Calculated properties

| formula | symmetry | theory | remark | result |
|---|---|---|---|---|
| cerussite (lead carbonate) | Pnma | revPBE+D3 | D3 may have made this false | conventional cell volume (20 atoms) 287.0 Å³ |
| YbPtSn | P-62m | r2SCAN meta-GGA | - | volume of the unit cell (Z = 3) 193.8 Å³ |
| rock-salt indium nitride | Fm-3m | GFN1-xTB (tight binding) | - | unit-cell volume 114.7 Å³; number of formula units Z 4; volume per atom 14.34 Å³ |
| La2Ni2Cd | Cmmm | r2SCAN meta-GGA | - | unit cell volume 230.0 Å³; number of formula units Z 2 |
| MnSc2S2Se2 | P1 | DFT-LDA | - | conventional cell volume 170.3 Å³; number of atoms in the cell 7; volume per atom 24.33 Å³ |
| Nb4Ga3Al | Pmmm | RPBE | - | volume of the unit cell 137.4 Å³; number of atoms in the cell 8 |
| Gd3TiO | P-4m2 | DFT (PBEsol) | doubtful | unit-cell volume (Z = 1) 107.0 Å³ |
| TbErCl6 | P-3 | r2SCAN meta-GGA | - | volume of the unit cell 386.2 Å³; number of formula units Z 2 |
| PbSnHf2O6 | P4/mmm | DFT-LDA | - | unit cell volume 135.2 Å³; number of atoms in the cell 10 |
| Cs4ClF3 | Pm-3m | PET-OMAD-S (machine-learned potential) | - | conventional cell volume (Z = 1) 249.3 Å³; volume per atom 31.16 Å³ |
| Hg3STe2 | Imm2 | Stillinger-Weber (force field) | - | unit cell volume (12 atoms) 366.3 Å³ |
| Be2Sn2P3Sb | C2 | PET-OMAD-S (machine-learned potential) | - | volume of the unit cell 339.5 Å³; number of formula units Z 2; volume per atom 21.22 Å³ |